{"formula": "B2 LaHg", "xc": "r²SCAN+rVV10", "magnetic moment [μB per formula unit]": 0.39}
{"formula": "barium cadmium silicide (BaCdSi)", "sg": "P4/nmm", "xc": "optB86b-vdW", "total magnetic moment per formula unit [μB]": 0.00}
{"formula": "Dy3NiPd2Sn3", "sg": "P-62m", "xc": "PBE", "remark": "4f moments left out", "net moment [μB/formula unit]": 0.00}
{"formula": "Co-Cu-Bi compound CoCuBi", "sg": "F4̄3m", "xc": "r²SCAN+rVV10", "remark": "another spin order may be lower", "magnetic moment [μB/formula unit]": 1.69}
{"formula": "Y3Pt5Al6", "sg": "Immm", "xc": "r²SCAN", "total spin moment per formula unit [μB]": 0.00}
{"formula": "Zr-Co-Cu compound ZrCo₄Cu", "sg": "F4̄3m", "xc": "AM05", "net moment [μB per formula unit]": 4.17}
{"formula": "Mo-Ni compound MoNi₃", "sg": "R3̄m", "xc": "PBEsol", "remark": "another spin order may be lower", "magnetic moment per formula unit [μB]": 0.59}
{"formula": "magnesium zinc oxide (MgZnO₂)", "sg": "P3m1", "xc": "HSE06", "net magnetic moment [μB/formula unit]": 0.00}
{"formula": "niobium tungsten oxide (NbWO₄)", "sg": "I4₁md", "xc": "optB86b-vdW", "total magnetic moment per formula unit [μB]": 0.00}
{"formula": "BaMn2GeAs", "sg": "P4/mmm", "xc": "PBE", "magnetic moment per formula unit [μB]": 0.00}
{"formula": "AgGeTe₂", "sg": "C2/m", "xc": "r²SCAN+rVV10", "net magnetic moment [μB/formula unit]": 0.00}
{"formula": "Ca9Nb2O9", "sg": "I4/mmm", "xc": "r²SCAN", "magnetic moment [μB per formula unit]": 0.00}
{"formula": "tungsten molybdenum rhenium selenide (W₂MoReSe₈)", "sg": "P3m1", "xc": "PBE+D3(BJ)", "net magnetic moment per formula unit [μB]": 0.29}
{"formula": "Li-Hf-Zn-Al compound LiHf₄Zn₂Al₁₇", "sg": "Cmmm", "xc": "r²SCAN", "magnetic moment [μB per formula unit]": 0.00}
{"formula": "lutetium copper beryllium sulfide (LuCu₃BeS₄)", "sg": "Pc", "xc": "HSE06", "total spin moment [μB/formula unit]": 0.00}
{"formula": "ScGaTe3", "sg": "Cmc21", "xc": "r²SCAN", "magnetic moment [μB per formula unit]": 0.00}
{"formula": "CrAu2", "sg": "Pnma", "xc": "PBEsol", "magnetic moment per formula unit [μB]": 0.00}
{"formula": "Cr-Au-Bi compound CrAu₇Bi", "sg": "Pmmn", "xc": "r²SCAN", "net moment [μB per formula unit]": 0.00}
{"formula": "Ba2CaC6O6N6", "sg": "R-3", "xc": "r²SCAN", "net magnetic moment [μB per formula unit]": 0.00}
{"formula": "barium gold fluoride (BaAuF₄)", "sg": "I4/mcm", "xc": "r²SCAN", "net magnetic moment [μB/formula unit]": 0.00}
{"formula": "K2PbO3", "sg": "Cmc21", "xc": "r²SCAN", "total spin moment [μB per formula unit]": 0.00}
{"formula": "double perovskite Ba₂InNbO₆", "xc": "HSE06", "magnetic moment [μB/formula unit]": 0.00}
{"formula": "BeB2S4", "sg": "I-42m", "xc": "r²SCAN", "net moment [μB per formula unit]": 0.00}
{"formula": "Ti-Mn-Au-Al compound Ti₂Mn₂AuAl", "sg": "C2/m", "xc": "r²SCAN", "magnetic moment [μB/formula unit]": 3.77}
{"formula": "niobium chromium boride (Nb₂CrB₂)", "sg": "P4/mbm", "xc": "r²SCAN", "remark": "the magnetic order is undecided", "net magnetic moment [μB per formula unit]": 0.16}
{"formula": "ZrMo2O8", "sg": "P-3m1", "xc": "r²SCAN+rVV10", "magnetic moment [μB per formula unit]": 0.00}
{"formula": "lithium manganese titanium oxide (Li₅Mn₉TiO₂₀)", "sg": "P1̄", "xc": "r²SCAN+U", "remark": "the magnetic order is undecided", "net magnetic moment [μB per formula unit]": 6.00}
{"formula": "sodium indium selenide (NaInSe₂)", "sg": "R3̄m", "xc": "r²SCANh", "total spin moment per formula unit [μB]": 0.00}
{"formula": "barium ruthenium germanide (BaRu₂Ge₂)", "sg": "Fddd", "xc": "r²SCAN", "net moment per formula unit [μB]": 0.00}
{"formula": "lithium magnesium tungsten nitride (Li₂Mg₃W₅N₁₀)", "sg": "R3m", "xc": "r²SCAN", "magnetic moment per formula unit [μB]": 0.00}
{"formula": "MnPdNi2", "sg": "P4/mmm", "xc": "r²SCAN+SOC", "total magnetic moment per formula unit [μB]": 5.47}
{"formula": "Zr-Co-Bi compound Zr₈Co₇Bi₈", "sg": "Pm", "xc": "r²SCAN", "magnetic moment [μB per formula unit]": 0.00}